Computed values

1. Ta2VRe2 in P4/mmm: Ziman's formula (on r2SCAN's electron-phonon coupling, with PBEsol's spin-orbit correction) rise of the phonon-limited resistivity with temperature at 300 K in r2SCAN, with any correction for spin-orbit coupling 0.381 % per K
2. tetragonal La-Hf-Pd compound LaHfPd6 in P4/mmm, tetragonal: Ziman's formula (on r2SCAN's electron-phonon coupling, with PBEsol's spin-orbit correction) rise of the phonon-limited resistivity with temperature at 300 K in r2SCAN, with any correction for spin-orbit coupling 0.350 % per K